First-principles data

[r2SCAN meta-GGA] SmAuAl [Pnma]: shear modulus of elasticity = 44.9 GPa, Young's modulus E = 116 GPa, ν = 0.30, ρ_calc = 9.61 g/cc, bulk modulus = 94.9 GPa, elastic anisotropy (universal index) = 0.33
[MEAM (force field)] orthorhombic CrCo2 [Cmcm], (001) face, 7.8 Å slab: E_surf = 1.79 J/m2
[r2SCAN+rVV10] monoclinic C12H8O2 [P21/c]: bandgap pressure coefficient αP = -145 meV/GPa, calculated bandgap volume deformation potential αV = 2.09 eV, calculated aV (lowest direct gap) = 2.16 eV, bulk modulus = 14.4 GPa
[r2SCAN meta-GGA] ZrRuP [Pnma], (210) surface, ending in P over Zr: E_surf = 1.91 J/m2
[r2SCAN meta-GGA] monoclinic La5NbN6 [C2/m]: small-sphere absorption in water over the 400–700 nm range = 9.5 μm²/μm³, small-sphere absorption in water over the 700–1350 nm range = 17 μm²/μm³
[r2SCAN+rVV10] monoclinic C15H14O6 [P21]: DOS effective mass md* of the conduction band = 7.0 m₀, Nc at 300 K = 4.7e+20 cm^-3, spacing of the two lowest CBs = 0.00 eV, hole mass = 14 m₀, mdh* = 11 m₀, effective DOS Nv (T = 300 K) = 9.3e+20 cm^-3
[PBE0] monoclinic HfO2 [P21/c], S–vacancy complex (S_{O}–V_{Hf}) (remark: S_O–v_Hf can rearrange into a lower defect): charge-state transition level (2-/4-) referenced to the VBM = 3.83 eV
[HSE06 with spin–orbit coupling] tetragonal CuAl3P2Se2 [P-4m2]: intrinsic electrical conductivity divided by the relaxation time at 900 K = 0.00011 ×10¹⁸ per Ω m s
[SG4] monoclinic ZnCdHgSe2Te [Cm] (remark: doubtful: it includes the strain energy of another functional's geometry): enthalpy of mixing ΔH_mix from the P3m1 end members Cd2HgSe2Te and Zn2HgSe2Te = 0.056 meV/atom
[r2SCAN+rVV10] C8H20N6NiS2 [P-1]: average Ni Bader charge = 0.70 e, average C Bader charge = 0.49 e, average N Bader charge = -0.98 e, average H Bader charge = 0.09 e, average S Bader charge = -0.24 e
[r2SCAN meta-GGA] orthorhombic Sc2ZrNiIr2Al3 [Amm2]: D(EF) with spin-orbit interaction = 0.60 per eV per atom, E_coh with spin-orbit coupling = 5.52 eV/atom
[SevenNet-l3i5 (machine-learned potential)] orthorhombic V3Rh5 [Amm2]: compression modulus = 224 GPa
[r2SCAN+U] orthorhombic CuGa2O4 [Pmma]: spin-spiral energy gain over the lowest collinear state = 0.2 meV per magnetic atom
[r2SCAN meta-GGA] orthorhombic UMn5P3 [Pnma]: net spin moment = 0.00 μ_B/atom
[r2SCAN with spin–orbit coupling] rhombohedral Li8Pb3 [R-3m] (remark: The undoped crystal's own electrons and holes change the coefficient by 10 μV/K or more up to 10²⁰ per cm³ at 300 K, up to 10²¹ at 600 K and up to 10²¹ at 900 K, and the second set's often at heavier doping and lower temperature too. Those values hang on the overlap, and on giving electrons and holes the same relaxation time. r2SCAN can close a real gap. HSE06 gives these bands no gap): conductivity-to-relaxation-time ratio (undoped, a direction, 300 K) = 360 ×10¹⁸ per Ω m s, conductivity-to-relaxation-time ratio (undoped, a direction, 600 K) = 360 ×10¹⁸ per Ω m s, conductivity-to-relaxation-time ratio (undoped, a direction, 900 K) = 360 ×10¹⁸ per Ω m s, σcc/τ at zero doping and T = 300 K = 140 ×10¹⁸ per Ω m s, σcc/τ at zero doping and T = 600 K = 150 ×10¹⁸ per Ω m s, σcc/τ at zero doping and T = 900 K = 150 ×10¹⁸ per Ω m s
[r2SCAN with spin–orbit coupling] monoclinic KMgZnCl5 [C2/c]: hole-band spin splitting = 0.00 meV, valence-band spin-splitting constant = 0.00 eV Å, SOC-induced conduction-band spin splitting = 0.00 meV, conduction band spin splitting parameter αc = 0.00 eV Å